Simulation summary

crystal, space group, case, method, result
InSbSe, "Cm, No. 8", "vacant Sb site, Wyckoff site 2a, x = 0.68, y = 0, z = 0.56", HSE06 hybrid DFT, transition level above valence band (+1/0) 0.18 eV; transition level below conduction band (+1/0) 1.33 eV; transition level above valence band (0/-1) 1.00 eV; transition level below conduction band (0/-1) 0.52 eV
wurtzite MgTe, -, H interstitial, r2SCAN+rVV10 with HSE06 band edges, transition level above valence band (+1/-1) 1.51 eV; transition level below conduction band (+1/-1) 1.86 eV
Al2CS, "I-42d, No. 122", Si substitutional on Al, r2SCAN with HSE06 band edges, transition level above valence band (+1/0) 2.48 eV; transition level below conduction band (+1/0) 0.05 eV
Cu2HgGeSe2S2, "C2, No. 5", Al substitutional on Ge, r2SCAN with HSE06 band edges, transition level above valence band (0/-1) 0.02 eV; transition level below conduction band (0/-1) 0.74 eV